DFT results

Sr₂Pt₇AlAs₃ in I4̄m2, tetragonal was studied in DFT (PBEsol), where its volume of the conventional unit cell (26 atoms) equals 474.0 Å³ and its volume per atom equals 18.23 Å³.